## Pd3CuAs in P2_1/m, no. 11
r²SCAN results
average Pd Bader charge: -0.12 e
average Cu Bader charge: 0.22 e
average As Bader charge: 0.13 e

## Ba4SrIn in P4/mmm, no. 123
r²SCAN results
bulk modulus B0: 12 GPa

## Sc2Fe5C4 in Fmmm, no. 69
r2SCAN + spin-orbit coupling results
μ_orb of Sc (spins ∥ c): -0.002 Bohr magnetons

## Ca6TeSe5 in C2/m
r2SCAN + spin-orbit coupling results
SOC-induced split-off energy of the valence band: 0.52 eV
energy separation of the spin-split valence bands: 0.00 meV
linear spin-splitting coefficient for holes: 0.00 eV Å
conduction-band spin splitting: 0.00 meV
spin-splitting coefficient α for conduction electrons: 0.00 eV Å

## La8CuMn7O24 in Pm-3m, no. 221
r2SCAN+U results
saturation magnetization: 0.64 T
spin polarization at EF: 100 %

## chalcopyrite ZnSnN2 in I-42d, (114) surface
GGA-PBEsol results
γ_surf: 1.79 J/m^2

## 2H-WTe2
r2SCAN+rVV10 results
a-axis lattice constant: 3.545 Å
lattice constant c: 14.24 Å
calculated density: 9.406 g/cm3
mean nearest-neighbour distance: 2.726 Å
average interlayer spacing: 7.121 Å
expt.: WTe2 (orthorhombic, Pmn21): density = 9.43 g/cm³ (298 K)

## AgSiP in R3m, no. 160
r²SCAN results
energy above hull (E_hull): 57 meV per atom
cohesive energy Ec: 3.70 eV atom⁻¹
calculated density: 4.47 g/cm3

## Sr2RhPd3As4 in P-4m2, no. 115
r²SCAN results
color coordinate L*: 75
CIELAB a* (+ red, − green): 1
CIE 1976 b* coordinate: 18
C* value in CIELAB color space: 18

## Pd3Se4 in Fd-3m, no. 227
r²SCAN results
density of electronic states at εF: 0.46 per eV per atom

## V3Mn2Ru in P4/mmm, no. 123, (001)-oriented surface, outermost layer V, subsurface Mn, V and Mn and, on the other side, outermost layer Ru, subsurface V
r²SCAN results
mean E_surf: 2.72 J/m^2
average of the principal surface stresses (mean of both faces, tension positive): 2.1 N/m

## Y2BiO2 in I4/mmm, no. 139
TM results
V/N: 19.9 Å^3/atom

## Sr3AlHO4 in I4/mcm
r²SCAN results
low-frequency dielectric constant: 16.3

## Ba4Ag in Fdd2, no. 43
r²SCAN results
computed E_gap: 0.00 eV

## Fm-3m NaCl (100)/Cmcm MgTi2O5 (001) stack
r2SCAN+rVV10 results
work of separation per unit area: 0.393 J/m^2
minimum interfacial distance: 2.37 Å
interfacial dipole energy: 0.120 eV

## Pt5B2 in C2/c, no. 15, (100)-oriented surface
r2SCAN+rVV10 results
γ_surf: 1.87 J/m^2

## CuAuAs2Te2 in Cc
HSE results
computed minimum direct band gap: 0.88 eV

## luzonite-type In3GaAs4 in P-43m, No. 215, Nd substitutional on In, in the growth that favours it most
r2SCAN+rVV10 with HSE06 band edges results
E_f(q = +1, EF = E_VBM): 2.62 eV
E_f(q = 0, EF = E_VBM): 2.13 eV

## Zr2Sn in Pnma, no. 62
r²SCAN results
elastic stiffness C11: 174 GPa
elastic stiffness C12: 101 GPa
elastic stiffness C13: 49.9 GPa
elastic stiffness C22: 174 GPa
elastic stiffness C23: 78.1 GPa
elastic stiffness C33: 200 GPa

## Rb6HgS4 in P6_3mc, no. 186
r2SCAN+rVV10 and r2SCAN results
elastic stiffness C11: 40.6 GPa
elastic stiffness C12: 18.9 GPa
elastic stiffness C13: 17.0 GPa
elastic stiffness C33: 26.0 GPa
elastic stiffness C44: 10.7 GPa

## alpha-Ge, Sb_Ge-Sn_Ge
r²SCAN results
Eb (Sb_Ge⁺ + Sn_Ge⁰ → (Sb_Ge–Sn_Ge)⁺, positive = bound): 0.00 eV

## β-Na2S2 in P63/mmc
r2SCAN + spin-orbit coupling results
Seebeck coefficient S (undoped, DOS scattering, 900 K): -868 μV/K

## Tl2PbZrS4 in C2/c
HSE06 + spin-orbit coupling results
intrinsic Seebeck coefficient at 600 K: -52 μV/K
intrinsic Seebeck coefficient at 900 K: -44 μV/K

## La3SiN in Pnma
r2SCAN+rVV10 results
imaginary part of the dielectric constant due to interband transitions at 0.5 eV: 48
imaginary part of the dielectric constant due to interband transitions at 0.75 eV: 24
imaginary part of the dielectric constant due to interband transitions at 1 eV: 17
imaginary part of the dielectric constant due to interband transitions at 1.25 eV: 16
imaginary part of the dielectric constant due to interband transitions at 1.5 eV: 16
imaginary part of the dielectric constant due to interband transitions at 2 eV: 15